| Compound | Space group | Case | Functional | Remark | Result | experiment |
|---|---|---|---|---|---|---|
| Sc12C5N | C2/m | - | DFT-r2SCAN | - | ħω_p 1.73 eV; Fermi velocity v$_{F}$ (rms) 2.23 ×10⁵ m/s; resistivity–mean free path product (ρλ) 38.3 ×10⁻¹⁶ Ω m²; min. plasma freq. 0.69 eV; maximum plasma energy ħω_p 2.06 eV; resistivity–mean free path product along the best axis 27.0 ×10⁻¹⁶ Ω m² | - |
| NbPtCu | P$\bar{6}$m2 | - | DFT-HSE06 | - | lowest optical phonon frequency at Γ (imaginary shown as negative) 61.82 1/cm | - |
| gamma-manganese(II) sulfide | P6$_{3}$mc | - | r2SCAN shifted to the HSE06 gap | - | ordinary refractive index at 589 nm 2.36; refractive index n in the crystallographic c direction at λ = 589 nm 2.37 | refractive index = 2.45 (wurtzite, at 589 nm, average over directions), refractive index = 2.45 (wurtzite, at 589 nm, mean over directions) |
| Rh$_{7}$Al | Fm$\bar{3}$m | - | DFT-r2SCAN | - | incompressibility 265 GPa | - |
| HoPSe$_{4}$ | P$\bar{1}$ | - | DFT-HSE06 | 4f levels left out | calculated lowest direct bandgap 2.03 eV | - |
| β-gallium(III) oxide | - | Hf-Al pair (Hf$_{Ga}$–Al$_{Ga}$) | DFT-HSE06 | - | association energy (positive if bound) for Fermi level at the host's own trapped hole's level 0.03 eV; association energy (positive if bound) for Fermi energy at mid-gap 0.03 eV; association energy (positive if bound) for Fermi energy at the conduction band edge 0.03 eV; association energy (positive if bound) for neutral defects 0.03 eV | - |
| HfPtNiZn | F$\bar{4}$3m | (111)-plane biaxial strain: +1% | DFT-PBEsol | - | V/N 15.0 Å3/atom | - |
| Sc$_{4}$BiS$_{2}$ | Pnma | - | r2SCAN+rVV10 | - | ρ$_{calc}$ 5.22 g/cm3; energy above the convex hull of competing phases 49 meV/atom; E$_{coh}$ per atom 5.13 eV atom⁻¹; electronic DOS g(E$_{F}$) 0.51 per eV per atom | - |
| sodalite-type Li$_{4}$Be$_{3}$(PO$_{4}$)$_{3}$Cl | - | at a temperature of 600 K | DFT-r2SCAN | - | frequency at 50% cumulative lattice thermal conductivity for 100 nm grains 81 1/cm; frequency at 90% cumulative lattice thermal conductivity for 100 nm grains 228 1/cm | - |
| C$_{16}$H$_{17}$NO$_{5}$S | P$\bar{1}$ | - | r2SCAN+rVV10 shifted to the HSE06 gap | - | lowest photon energy with direct absorption coefficient α$_{dir}$ ≥ 1 μm⁻¹ 3.09 eV; calculated absorption onset relative to the band gap 0.04 eV; lowest photon energy with direct absorption coefficient α$_{dir}$ ≥ 10 μm⁻¹ 3.72 eV; 589 nm absorption coefficient due to k-conserving transitions 0.00 per μm; ideal solar conversion efficiency of a 0.5 micron thick PV cell without phonon-assisted absorption 2.8 % | - |
| thallium bismuth selenide (0001) | R$\bar{3}$m | - | r2SCAN+rVV10 | - | surface ionisation energy 4.32 eV | - |
| Ca(H2PO2)2 | C2/c | - | r2SCAN+rVV10 | without LO-TO splitting | highest phonon wavenumber at q = 0 (without LO–TO splitting) 2433 1/cm | - |
| LiY$_{2}$TaO$_{6}$ | R3 | - | DFT-r2SCAN | - | V/N 12.9 Å3/atom | - |
| TlMnGe$_{2}$Cl$_{8}$ | P$\bar{1}$ | - | r2SCAN+U+rVV10 | - | DOS effective mass m*$_{DOS}$ (holes) 2.7 m_0; N$_{v}$ at room temperature 1.1e+20 cm^-3; energy separation to the next valence band of the same spin 0.01 eV | - |
| Ti$_{2}$Co | Fd$\bar{3}$m | - | DFT-PBEsol | - | elastic shear modulus 37 GPa; E 102 GPa | - |
| Hf$_{5}$Bi$_{4}$ | I4/m | - | r2SCAN+rVV10 | - | ρ$_{calc}$ 12.4 g/cm3 | - |
| normal spinel magnesium orthostannate | - | - | DFT-r2SCAN | - | Fröhlich polaron constant α of conduction electrons 1.36; binding energy of the electron polaron 103 meV; polaron effective mass m*$_{p}$ (electron) 0.40 m_0; Fröhlich electron-phonon coupling parameter for holes 3.76; stabilisation energy of the hole polaron 293 meV; polaron mass for holes 7.2 m_0 | - |
| GaAlN2 | P3m1 | Cr on Ga's site | r2SCAN with HSE06 band edges | - | acceptor ionization energy (0/−1) 3.73 eV; trap depth E$_{c}$ − E$_{t}$ (0/−1) 0.48 eV | - |
| GeSi13 | Imm2 | neutral Si vacancy (site 6 of 7), 70-atom cell, Ge-rich | SG4 | doubtful: it includes the strain energy of another functional's geometry | defect formation enthalpy ΔH$_{f}$ 3.17 eV | - |
| Sr$_{2}$Sn(001) [Pnma] grown on ZnS(100) [F$\bar{4}$3m] | - | - | r2SCAN+rVV10 with HSE06 band edges | - | valence band lineup (Sr$_{2}$Sn measured from ZnS) 1.93 eV; conduction band lineup (Sr$_{2}$Sn measured from ZnS) -0.95 eV | - |
| Y$_{6}$Al$_{2}$ON | Fm$\bar{3}$m | - | DFT-r2SCAN | - | Y–N nearest-neighbor distance 2.35 angstrom; Y–O nearest-neighbor distance 2.39 angstrom; Y–Al nearest-neighbor distance 3.35 angstrom | - |
| RbSmO$_{2}$(10$\bar{1}$4) [R$\bar{3}$m]/Ba$_{3}$SiO$_{5}$(112) [I4/mcm] stack | - | - | r2SCAN+rVV10 | - | work per unit area to separate the interface into two free surfaces 0.580 J m-2; shortest distance across the interface 2.54 angstrom; interfacial dipole 0.732 eV | - |
| MgZnMnSiO6 | Cmce | - | r2SCAN+U | - | N$_{v}$ at room temperature 1.2e+21 cm^-3; energy separation to the next valence band of the same spin 0.00 eV; energy separation between the spin-up and spin-down valence-band maxima 0.09 eV | - |
| arsenic-tellurium glass (19 at.% As and 81 at.% Te) | - | - | r2SCAN+rVV10 | a learned potential made the glass; this method failed its lab check; its conductivities tend to be low | diffuson thermal conductivity (Allen-Feldman) at room temperature 0.134 W m⁻¹ K⁻¹; thermal diffusivity a (T = 300 K) 0.116 mm²/s | - |